DFT results

Within PBE0, antifluorite sodium selenide is found to have a unit cell volume of 313.7 Å³, a number of formula units Z of 4 and a volume per atom of 26.14 Å³. Within r²SCAN, cubic LiYGe (space group F-43m) is found to have a unit cell volume of 287.3 Å³, a number of atoms in the cell of 12 and a volume per atom of 23.94 Å³.